Computed values

InGaSeTe (space group P3m1)
functional: PET-OMat-S+D3(BJ) (machine-learned potential)
unit cell volume: 474.5 Å³
number of formula units Z: 4

Ca2Au2Pb (space group P4/mbm)
functional: r2SCAN meta-GGA
unit cell volume: 248.9 Å³
number of atoms in the cell: 10
volume per atom: 24.89 Å³

SrSnP2O8 (space group C2/m)
functional: r2SCAN+D3(BJ)-ATM
unit-cell volume (24 atoms): 315.7 Å³

HfTaB3 (hafnium tantalum boride) (space group Cmcm)
functional: r2SCAN meta-GGA
unit cell volume (Z = 4): 208.0 Å³